First-principles data

1. C49 ZrSi2: SevenNet-l3i5 (machine-learned potential) cell volume 202.3 Å³, number of atoms in the cell 12